ordered Sc0.125Al0.875N (Cm), T = 600 K by r2SCAN meta-GGA -> lattice thermal conductivity along the a axis 40 W/mK, κ_lat (b axis) 43 W/mK, κ_L,c 42 W/mK
fluorite cadmium difluoride, T = 300 K by r2SCAN meta-GGA -> cubic anharmonic force as a percentage of the harmonic force at classical thermal displacements 22, four-phonon share of heat-carrying phonon scattering in per cent 9, tunnelling contribution as a percentage of thermal conductivity 9
Nb2PtAg3 (Pmm2) by DFT (PBEsol) -> volume 16 Å³ per atom
Y3RuCu (Pmmn) by r2SCAN meta-GGA -> partial DOS of Y 4d states at E_F per eV and Y atom 0.98, partial DOS of Ru 4d states at E_F per eV and Ru atom 0.55, partial DOS of Cu 3d states at E_F per eV and Cu atom 0.099
WRh2Ir (Ama2) by r2SCAN meta-GGA -> unscreened Drude plasma energy 4.38 eV, unscreened plasma energy (minimum over polarisation directions) 4.32 eV, absorptance averaged over the solar spectrum in the opaque limit 38 %, fraction of daylight transmitted by a 10-nm-thick film 8 %, bandwidth of hyperbolic dispersion 0.00 eV, average interband ε₂ between 800 and 2500 nm 39
Ti8PbGe3 (Imm2), at 7.5 GPa by r2SCAN meta-GGA -> cell length a 4.495 Å, b lattice parameter 10.69 Å, c 7.803 Å, calculated density 7.159 g/cm^3, mean nearest-neighbor separation 2.586 Å, shortest Ge–neighbor distance in the first coordination shell 2.520 Å
MgBePo2 (P-4m2) by r2SCAN meta-GGA -> bulk elastic modulus 40 GPa
Sr2FeUO6 (P21/c) by r2SCAN+U -> μ_0M 0.00 T, energy gain of the FM state over the most stable alternative spin configuration -1 meV per magnetic atom